Calculated properties

Hf4VC3P2 (space group P-3m1) by r2SCAN meta-GGA -> bulk modulus 193 GPa
Y2Si2O7 (space group Fd-3m) by DFT (PBEsol) -> bulk modulus 235 GPa; vs measured: Y2Si2O7 (γ, P21/c): bulk modulus 112 GPa (ceramic)